Ga2InLa5 (space group No. 140) by DFT (r2SCAN) → unit cell volume (Z = 4) 1009 Å³
ZnPdLa2As2O2 (space group No. 115) by HSEsol+SOC → unit cell volume (Z = 1) 145.5 Å³
TlRbF2 (space group No. 166) by DFT (r2SCAN) → unit cell volume (hexagonal axes, 12 atoms) 263.8 Å³
RhCrV2Ta2 (space group No. 6) by DFT-PBEsol → unit cell volume (Z = 1) 86.08 Å³, volume per atom 14.35 Å³
Cu2SiO3 (space group No. 194) by hybrid DFT (HSE06) → unit cell volume 783.0 Å³, number of atoms in the cell 36
ScY7O12 (space group No. 24) by DFT (r2SCAN) → unit cell volume 1162 Å³, number of formula units Z 4, volume per atom 14.53 Å³
Ni4N (space group No. 221) by SevenNet-l3i5 (machine-learned potential) → unit cell volume (Z = 1) 51.20 Å³
IO2 (space group P21/c) by r²SCAN+rVV10 → unit cell volume (24 atoms) 379.9 Å³
InSc2 (space group No. 194) by DFT-PBEsol → unit cell volume 133.0 Å³, number of atoms in the cell 6
B3N2As (space group No. 156) by DFT (r2SCAN) → unit cell volume 49.82 Å³, number of formula units Z 1
GaZn2AgSe4 (space group No. 121) by DFT (r2SCAN) → unit cell volume (Z = 2) 380.5 Å³
FeMo2Ti8 (space group No. 12) by DFT (r2SCAN) → unit cell volume (Z = 2) 357.5 Å³, volume per atom 16.25 Å³
Mo2W (space group No. 164) by AM05 → unit cell volume (Z = 1) 46.42 Å³
Ga3RuY (space group No. 221) by DFT (r2SCAN) → unit cell volume (Z = 3) 260.6 Å³
PtNi3Si4 (space group Pm) by DFT-PBE → unit cell volume 104.3 Å³, number of atoms in the cell 8
SnZn2Ti2 (space group No. 65) by DFT-PBEsol → unit cell volume 161.7 Å³, number of formula units Z 2
Ca2LaCu2 (space group P4/mbm) by DFT (r2SCAN) → unit cell volume (10 atoms) 264.8 Å³
Co6NbTaSc4 (space group No. 139) by DFT (r2SCAN) → unit cell volume 365.7 Å³, number of formula units Z 2
C24H15AsF6O8S8 (space group No. 2) by SevenNet-l3i5+D3(BJ) (machine-learned potential) → unit cell volume (Z = 1) 714.9 Å³
In3GaAs4 (space group Pmm2) by SOGGA → unit cell volume 211.8 Å³, number of formula units Z 1, volume per atom 26.48 Å³
Rb2InBiI6 (space group Fm-3m) by hybrid DFT (HSE06) → unit cell volume 1998 Å³, number of formula units Z 4
Sn4O7 (space group No. 10) by DFT (r2SCAN) → unit cell volume (Z = 4) 591.8 Å³
Li2PbGeSe3S (space group Cm) by DFT-PBEsol → unit cell volume 360.6 Å³, number of formula units Z 2
Mn5Fe2Co7 (space group P4/mmm) by DFT (r2SCAN) → unit cell volume (Z = 1) 160.8 Å³
ZrGeSi2O8 (space group No. 44) by rigid-ion Morse (force field) → unit cell volume (24 atoms) 235.5 Å³
Al2SnGeO7 (space group Cm) by DFT (r2SCAN) → unit cell volume (Z = 2) 253.4 Å³
Zn2SSe (space group P-4m2) by PBE+D3(BJ) → unit cell volume 83.70 Å³, number of atoms in the cell 4
NbTaLiNaO6 (space group No. 5) by DFT-PBE → unit cell volume 267.5 Å³, number of formula units Z 2
TiGeAs (space group No. 129) by DFT-PBEsol → unit cell volume (6 atoms) 97.06 Å³
Ba3(BO3)As (space group P63/mmc) by HSEsol → unit cell volume 356.3 Å³, number of atoms in the cell 16, volume per atom 22.27 Å³
MoNb2B2 (space group No. 127) by DFT (r2SCAN) → unit cell volume (Z = 2) 122.2 Å³
ZnCu2Zr (space group No. 225) by r²SCAN+rVV10 → unit cell volume 232.0 Å³, number of formula units Z 4, volume per atom 14.50 Å³